FePd14Zn in Amm2 | r2SCAN meta-GGA | m(Fe) 3.55 μ_B